Calculated properties

[r2SCAN shifted to the HSE06 gap] Na4PbS4 (space group P-421c): n(0) = 2.16, ion-clamped dielectric constant = 4.67, refractive index at 589 nm = 2.38, birefringence in the long-wavelength limit = 0.009, birefringence value (Δn) at λ = 589 nm = 0.060, threshold energy for direct absorption of 1 per micrometer = 2.47 eV